Calculated properties

Crystal & Space group & Functional & Result \\
\hline
SnGeSSe & P2/m & AM05 & cell volume V 186.8 Å³; number of formula units Z 2 \\
MgSrTe$_2$ & R$\bar{3}$m & r2SCAN & cell volume V (hexagonal axes, Z = 3) 380.8 Å³ \\
RuHfCu$_2$S$_5$ & Pnma & r2SCAN+rVV10 & cell volume V (36 atoms) 632.9 Å³ \\
RuTi$_4$Ge & F$\bar{4}$3m & r2SCAN & cell volume V (96 atoms) 1599 Å³ \\
Sc2Al3N5 & Imm2 & r2SCAN+SOC & cell volume V 237.7 Å³; number of atoms in the cell 20 \\
PdInSb & P42/mmc & r2SCAN & cell volume V (Z = 2) 136.5 Å³; volume per atom 22.75 Å³ \\
PtSe & P42/mmc & PET-OMAD-S (machine-learned potential) & cell volume V 85.27 Å³; number of atoms in the cell 4 \\
CsCl-type CsBr & - & rev-vdW-DF2 & cell volume V (2 atoms) 77.96 Å³ \\